AgSi2P3 (Cmc21) by DFT-r2SCAN => shear modulus μ 45 GPa, Young's modulus of elasticity 115 GPa
Mn3Ni4Ge4 (Immm) by DFT-r2SCAN => electronic density of states at the Fermi level N(E_F) 0.44 per eV per atom
RbTlO2 (R-3m) by DFT-r2SCAN => DOS effective mass m_d* of the conduction band 0.31 m_e, effective density of states at the conduction band edge at 300 K 4.3e+18 per cm³, energy separation to the next conduction band 4.23 eV, hole mass 2.0 m_e, effective hole mass for density of states calculations 7.9 m_e, hole effective density of states (Nv) at 300 K 5.6e+20 per cm³
ZrCuGa2 (P4/mmm), at 1.5 GPa by WC => density of states within about 0.2 eV of the Fermi energy 0.355 states/eV per atom, average Fermi velocity 5.978 10⁵ m/s
Zr9W4B (P63/mmc) by DFT-r2SCAN (remark: metallic, and in good metals electrons carry most of the heat) => ratio of bulk modulus to shear modulus 2.60, longitudinal speed of sound 4.81 km s⁻¹, shear wave velocity 2.43 km s⁻¹, mean sound velocity v_m 2.72 km s⁻¹, T_Debye 299 K, minimum phonon thermal conductivity 0.73 W/mK
CsLuCr2O8 (P-3m1) by DFT-r2SCAN => E_above_hull 0.0 meV per atom, energy of cohesion 5.30 eV per atom, ρ 3.88 g cm⁻³
CuSbF5 (C2/c) by DFT-HSE06 => maximum magnitude of the atomic-sphere moment μ(Cu) 0.82 μB
AuIrS2 (P2/c) by DFT-r2SCAN => E_above_hull 73 meV per atom, energy of cohesion 4.48 eV per atom, ρ 10.08 g cm⁻³, formation energy per atom including spin-orbit coupling -0.358 eV per atom
KAlSi (P63/mmc) by PBEsol+SOC => electron effective mass m* 0.34 m_e
Na2TlInF6 (R3) by DFT-r2SCAN => E_above_hull 42 meV per atom, energy of cohesion 3.90 eV per atom, ρ 5.01 g cm⁻³, formation energy per atom including spin-orbit coupling -2.685 eV per atom
Ba2Pt2ZnCd (C2/m) by BEEF-vdW => ΔE_f -0.70 eV per atom
Sn3C3Si2 (P3m1) by DFT-PBEsol => minimum optical phonon frequency ω_min at the Γ point (imaginary modes negative) 41.02 cm^-1
SrZr2Pt2 (I4/mmm) by DFT-r2SCAN => N_4d(E_F) of Sr in states/(eV·Sr atom) 0.54, N_4d(E_F) of Zr in states/(eV·Zr atom) 0.59, N_5d(E_F) of Pt in states/(eV·Pt atom) 0.11
YTaGe (P4/nmm) by DFT-r2SCAN => ΔE_f -0.70 eV per atom
Na2AuZn3 (R-3m) by DFT-r2SCAN => real dielectric function ε_1(633 nm) -20, imaginary permittivity ε″ at 633 nm 14
CaAgSeF (P4/nmm), conduction electrons by r2SCAN+SOC => thermoelectric power at 300 K and a carrier density of 1e+18 cm⁻³ -343 uV/K, thermoelectric power at 300 K and a carrier density of 1e+19 cm⁻³ -161 uV/K, thermoelectric power at 300 K and a carrier density of 1e+20 cm⁻³ -47 uV/K